{"compound": "VNi2Te2Se", "space_group": "P21/m, #11", "method": "r²SCAN+rVV10", "average Ni Bader charge [e]": -0.05, "average V Bader charge [e]": 1.23, "average Te Bader charge [e]": -0.23, "average Se Bader charge [e]": -0.67}
{"compound": "O75W25 glass", "system": "Ag interstitial, avg. over sites", "method": "DFT-r2SCAN", "remark": "the same calculation in HSE06 failed its lab check; a learned potential made the glass", "(2+/+) defect level above the top of the valence band [eV]": 0.56, "(+/0) defect level above the top of the valence band [eV]": 2.53, "(0/-) defect level above the top of the valence band [eV]": 2.73}